Computed values

ReO2 (P42/mnm, No. 136)
functional: r²SCAN
total spin moment per formula unit: 0.00 μB

MnCuAg2 (P4/mmm, No. 123)
functional: PBE
remark: not the ground state
total spin moment per formula unit: 4.04 μB

Sc2MoO6 (P321)
functional: r2SCANh
total spin moment per formula unit: 0.00 μB

TlZnVO4 (P21, No. 4)
functional: r²SCAN
total spin moment per formula unit: 0.00 μB

Li6HgBi (P-6m2)
functional: r2SCAN+rVV10
total spin moment per formula unit: 0.89 μB

benitoite-type BaZrSi3O9
functional: r²SCAN
total spin moment per formula unit: 0.00 μB

Be4In3AlB4S16 (P-4)
functional: r²SCAN
total spin moment per formula unit: 0.00 μB

alpha-Zn2SiO4
functional: HSE06
total spin moment per formula unit: 0.00 μB

CoV2O5F2 (Pnc2)
functional: r2SCAN+U
total spin moment per formula unit: 0.00 μB

YFeO3 (R3c, No. 161)
functional: r2SCAN+U
total spin moment per formula unit: 0.00 μB

ThZrIr2Sb2 (R3m, No. 160)
functional: r2SCAN+D4
total spin moment per formula unit: 0.00 μB

Be2Si3CN4 (F222, No. 22)
functional: HSE06
total spin moment per formula unit: 0.00 μB

Co3NiSi4 (P21)
functional: r²SCAN
total spin moment per formula unit: 0.00 μB

B1 FeO
functional: PBEsol
remark: other calculations of this phase find no net moment
total spin moment per formula unit: 4.00 μB

K6MnSe4 (P63mc, No. 186)
functional: r2SCAN+rVV10
total spin moment per formula unit: 0.00 μB

LiMg4Pd4GeSb3 (R3m, No. 160)
functional: r2SCAN+rVV10
total spin moment per formula unit: 0.00 μB

CoNiCu (P4mm, No. 99)
functional: r²SCAN
remark: another spin order may be lower
total spin moment per formula unit: 2.44 μB

Zn2SiS4 (I-4)
functional: HSE06
total spin moment per formula unit: 0.00 μB

CdZnGe2Sb4 (I-4, No. 82)
functional: r²SCAN
total spin moment per formula unit: 0.00 μB

FeO3 (Pm-3m, No. 221)
functional: r²SCAN
total spin moment per formula unit: 4.50 μB

Rb2WO2F4 (P-1, No. 2)
functional: r²SCAN
total spin moment per formula unit: 0.00 μB

Ti2AlN MAX phase
functional: r²SCAN
total spin moment per formula unit: 0.00 μB

NdTaO4 (P21/c, No. 14)
functional: HSE06
remark: 4f moments left out
total spin moment per formula unit: 0.00 μB

Na2InGaTe4 (I-42m)
functional: r2SCAN+rVV10
total spin moment per formula unit: 0.00 μB

K2TlMnCl8 (P-1, No. 2)
functional: r2SCAN+U+rVV10
total spin moment per formula unit: 4.00 μB

MgCdGe2P4 (I-4, No. 82)
functional: HSEsol
total spin moment per formula unit: 0.00 μB

Fe2S3N (Pm, No. 6)
functional: r²SCAN
remark: another spin order may be lower
total spin moment per formula unit: 0.98 μB

orthorhombic InVO4
functional: HSE06+D3
total spin moment per formula unit: 0.00 μB

KAgFe2I8 (P-3, No. 147)
functional: r2SCAN+U+rVV10
total spin moment per formula unit: 0.00 μB

NbSbO4 (Pna21, No. 33)
functional: r2SCAN+rVV10
total spin moment per formula unit: 0.00 μB

Sc4Sb3Se (Cmmm)
functional: r²SCAN
total spin moment per formula unit: 0.00 μB

NaLuS2 (R-3m)
functional: rev-vdW-DF2
total spin moment per formula unit: 0.00 μB